r²SCAN run on C4CaMg3O12 [R32, rhombohedral] finished: √⟨u_c²⟩ of Ca at 298 K = 0.094 Å, Ca RMS displacement ⊥ c at 298 K = 0.095 Å, √⟨u_c²⟩ of Mg at 298 K = 0.088 Å, Mg RMS displacement ⊥ c at 298 K = 0.076 Å, √⟨u_c²⟩ of C at 298 K = 0.086 Å, C RMS displacement ⊥ c at 298 K = 0.074 Å
r²SCAN run on GaInMg3O6 [R3m, rhombohedral] finished: √⟨u_c²⟩ of Mg at 298 K = 0.078 Å, Mg RMS displacement ⊥ c at 298 K = 0.074 Å, √⟨u_c²⟩ of In at 298 K = 0.080 Å, In RMS displacement ⊥ c at 298 K = 0.061 Å, √⟨u_c²⟩ of Ga at 298 K = 0.062 Å, Ga RMS displacement ⊥ c at 298 K = 0.065 Å
r²SCAN run on double perovskite GdNbO6Sr2 finished: √⟨u_a²⟩ of Nb at 298 K = 0.059 Å, r.m.s. amplitude of vibration of niobium parallel to the b axis at 298 K = 0.059 Å, √⟨u_c²⟩ of Nb at 298 K = 0.059 Å, √⟨u_a²⟩ of O at 298 K = 0.092 Å, r.m.s. amplitude of vibration of oxygen parallel to the b axis at 298 K = 0.095 Å, √⟨u_c²⟩ of O at 298 K = 0.095 Å
r2SCAN+rVV10 run on AlInSrTe4 [P4/nbm, tetragonal] finished: √⟨u_c²⟩ of Sr at 298 K = 0.155 Å, Sr RMS displacement ⊥ c at 298 K = 0.124 Å, √⟨u_c²⟩ of In at 298 K = 0.094 Å, In RMS displacement ⊥ c at 298 K = 0.135 Å, √⟨u_c²⟩ of Al at 298 K = 0.106 Å, Al RMS displacement ⊥ c at 298 K = 0.123 Å
r²SCAN run on AlBa2O6Ru [R-3m, rhombohedral] finished: √⟨u_c²⟩ of O at 298 K = 0.078 Å, O RMS displacement ⊥ c at 298 K = 0.079 Å
r²SCAN run on HfIn2MgO6 [R3, rhombohedral] finished: √⟨u_c²⟩ of Mg at 298 K = 0.078 Å, Mg RMS displacement ⊥ c at 298 K = 0.072 Å, √⟨u_c²⟩ of In at 298 K = 0.069 Å, In RMS displacement ⊥ c at 298 K = 0.063 Å, √⟨u_c²⟩ of Hf at 298 K = 0.063 Å, Hf RMS displacement ⊥ c at 298 K = 0.061 Å
r²SCAN run on AgP2 [P2_1/c, monoclinic] finished: √⟨u_a²⟩ of Ag at 298 K = 0.113 Å, r.m.s. amplitude of vibration of silver parallel to the b axis at 298 K = 0.139 Å, √⟨u_c²⟩ of Ag at 298 K = 0.121 Å, √⟨u_a²⟩ of P at 298 K = 0.091 Å, r.m.s. amplitude of vibration of phosphorus parallel to the b axis at 298 K = 0.088 Å, √⟨u_c²⟩ of P at 298 K = 0.085 Å
r2SCAN+rVV10 run on 1T-PtS2 [P-3m1, trigonal] finished: √⟨u_c²⟩ of Pt at 298 K = 0.111 Å, Pt RMS displacement ⊥ c at 298 K = 0.060 Å, √⟨u_c²⟩ of S at 298 K = 0.112 Å, S RMS displacement ⊥ c at 298 K = 0.077 Å
r2SCAN+rVV10 run on MgTe [R-3m, rhombohedral] finished: √⟨u_c²⟩ of Mg at 298 K = 0.155 Å, Mg RMS displacement ⊥ c at 298 K = 0.139 Å, √⟨u_c²⟩ of Te at 298 K = 0.140 Å, Te RMS displacement ⊥ c at 298 K = 0.134 Å
r2SCAN+U run on MnNiO6Sc2 [P2_1/c, monoclinic] finished: √⟨u_a²⟩ of Sc at 298 K = 0.068 Å, r.m.s. amplitude of vibration of scandium parallel to the b axis at 298 K = 0.060 Å, √⟨u_c²⟩ of Sc at 298 K = 0.078 Å, √⟨u_a²⟩ of O at 298 K = 0.073 Å, r.m.s. amplitude of vibration of oxygen parallel to the b axis at 298 K = 0.070 Å, √⟨u_c²⟩ of O at 298 K = 0.080 Å
r²SCAN run on S8Ti5 [C2/m, monoclinic] finished: √⟨u_a²⟩ of Ti at 298 K = 0.081 Å, r.m.s. amplitude of vibration of titanium parallel to the b axis at 298 K = 0.087 Å, √⟨u_c²⟩ of Ti at 298 K = 0.084 Å, √⟨u_a²⟩ of S at 298 K = 0.080 Å, r.m.s. amplitude of vibration of sulfur parallel to the b axis at 298 K = 0.078 Å, √⟨u_c²⟩ of S at 298 K = 0.079 Å
r2SCAN+U run on CrNiO5P [C2/c, monoclinic] finished: √⟨u_a²⟩ of P at 298 K = 0.052 Å, r.m.s. amplitude of vibration of phosphorus parallel to the b axis at 298 K = 0.052 Å, √⟨u_c²⟩ of P at 298 K = 0.055 Å, √⟨u_a²⟩ of O at 298 K = 0.073 Å, r.m.s. amplitude of vibration of oxygen parallel to the b axis at 298 K = 0.072 Å, √⟨u_c²⟩ of O at 298 K = 0.085 Å
r²SCAN run on B6O18ScSr6Y [R-3, rhombohedral] finished: √⟨u_c²⟩ of B at 298 K = 0.076 Å, B RMS displacement ⊥ c at 298 K = 0.079 Å, √⟨u_c²⟩ of O at 298 K = 0.089 Å, O RMS displacement ⊥ c at 298 K = 0.099 Å
r²SCAN run on CuO4Se [P2_1/m, monoclinic] finished: √⟨u_a²⟩ of O at 298 K = 0.098 Å, r.m.s. amplitude of vibration of oxygen parallel to the b axis at 298 K = 0.102 Å, √⟨u_c²⟩ of O at 298 K = 0.107 Å
r2SCAN+rVV10 run on C2N2PbS2 [C2/c, monoclinic] finished: √⟨u_a²⟩ of N at 298 K = 0.164 Å, r.m.s. amplitude of vibration of nitrogen parallel to the b axis at 298 K = 0.152 Å, √⟨u_c²⟩ of N at 298 K = 0.138 Å, √⟨u_a²⟩ of S at 298 K = 0.133 Å, r.m.s. amplitude of vibration of sulfur parallel to the b axis at 298 K = 0.155 Å, √⟨u_c²⟩ of S at 298 K = 0.213 Å
r2SCAN+rVV10 run on Br3OU [P4_2/mnm, tetragonal] finished: √⟨u_c²⟩ of U at 298 K = 0.068 Å, U RMS displacement ⊥ c at 298 K = 0.135 Å, √⟨u_c²⟩ of O at 298 K = 0.080 Å, O RMS displacement ⊥ c at 298 K = 0.174 Å, √⟨u_c²⟩ of Br at 298 K = 0.174 Å, Br RMS displacement ⊥ c at 298 K = 0.165 Å